| crystal | space group | case | functional | lowest optical phonon frequency at Γ (imaginary shown as negative) [cm-1] | direction-averaged lattice contribution to the thermal conductivity at 300 K [W/m·K] | mean κ_lat of the monoisotopic crystal at T = 300 K [W/m·K] |
|---|---|---|---|---|---|---|
| Al3NPAs | Imm2 | at 10 GPa | DFT (r2SCAN) | 98.74 | 28.43 | 28.43 |